compound & space group & functional & density [g/cm³] & cohesive energy [eV/atom] & states at Fermi level [per eV per atom] \\
\hline
CaLa$_{3}$H$_{2}$ & R3m & r2SCAN & 4.34 & 3.39 & 0.512 \\